DFT results

Crystal  Space group  Functional  Result
Sr3Zn3In2  Cmcm  r2SCAN  E_hull 40 meV atom⁻¹; cohesive energy E_c 2.19 eV/atom; total density of states (TDOS) at E_F 0.55 per eV per atom; band value of the electronic specific heat coefficient 10.48 mJ/(mol K²); calculated density 5.13 g/cc
SrPdAs2  Cmcm  r2SCAN  E_hull 7 meV atom⁻¹; cohesive energy E_c 3.78 eV/atom; total density of states (TDOS) at E_F 0.31 per eV per atom; band value of the electronic specific heat coefficient 2.92 mJ/(mol K²); calculated density 6.45 g/cc
HfNi3P2  C2/m  r2SCAN  E_hull 27 meV atom⁻¹; cohesive energy E_c 5.37 eV/atom; total density of states (TDOS) at E_F 0.45 per eV per atom; band value of the electronic specific heat coefficient 6.36 mJ/(mol K²); calculated density 9.31 g/cc; formation energy with SOC -0.848 eV/atom
Zr₅AuBi₃  P6₃/mcm, no. 193  r2SCAN  E_hull 0.0 meV atom⁻¹; cohesive energy E_c 4.85 eV/atom; total density of states (TDOS) at E_F 0.40 per eV per atom; band value of the electronic specific heat coefficient 8.46 mJ/(mol K²); calculated density 10.43 g/cc; formation energy with SOC -0.524 eV/atom
Sc₅Si₄  Pnma, no. 62  r2SCAN  E_hull 21 meV atom⁻¹; cohesive energy E_c 5.13 eV/atom; total density of states (TDOS) at E_F 0.75 per eV per atom; band value of the electronic specific heat coefficient 15.93 mJ/(mol K²); calculated density 3.28 g/cc
NbPdCu  I4mm  r2SCAN  E_hull 94 meV atom⁻¹; cohesive energy E_c 4.94 eV/atom; total density of states (TDOS) at E_F 0.75 per eV per atom; band value of the electronic specific heat coefficient 5.31 mJ/(mol K²); calculated density 9.90 g/cc
Ti₄Ta₂Nb₂W  P-1, no. 2  r2SCAN  E_hull 54 meV atom⁻¹; cohesive energy E_c 6.14 eV/atom; total density of states (TDOS) at E_F 1.36 per eV per atom; band value of the electronic specific heat coefficient 28.89 mJ/(mol K²); calculated density 9.82 g/cc; formation energy with SOC 0.030 eV/atom
Y2Mn2Si2C  C2/m  r2SCAN  E_hull 0.0 meV atom⁻¹; cohesive energy E_c 5.18 eV/atom; total density of states (TDOS) at E_F 0.46 per eV per atom; band value of the electronic specific heat coefficient 7.63 mJ/(mol K²); calculated density 5.13 g/cc